Calculated properties

| Compound | Space group | System | Theory | Result |
|---|---|---|---|---|
| TaPt | P4/mmm, no. 123 | (211) face | DFT-r2SCAN | vacuum work function 4.4 eV |
| EuPt₂(SO₄)₄ | C2/m, no. 12 | - | DFT-r2SCAN | μ_Eu 6.21 Bohr magnetons |